Simulation summary

Formula & Symmetry & System & Method & m$_e$* [m0] \\
\hline
monoclinic C$_6$H$_8$Cl$_2$N$_2$Pt & P2/c & - & r2SCAN+rVV10 & 1.80 \\
trigonal KMgBiI$_6$ & P312 & 3 GPa & PBEsol+D3(BJ) & 0.55 \\
pyrochlore Sc$_2$Si$_2$O$_7$ & Fd$\bar{3}$m & - & DFT (r2SCAN) & 1.81 \\
orthorhombic CsCeZnS$_3$ & Cmcm & - & hybrid DFT (HSE06) & 0.74 \\